Calculated properties

Formula & Symmetry & System & Theory & Constant-relaxation-time thermoelectric power for 10²⁰ electrons/cm³ at room temperature [μV/K] & p-type Seebeck coefficient S (CRTA, p = 10²⁰ cm⁻³, T = 300 K) [μV/K] \\
\hline
KZn4P3 & R-3m & temperature: 300, doping: 20 & a constant relaxation time in r²SCAN & -203 & 132 \\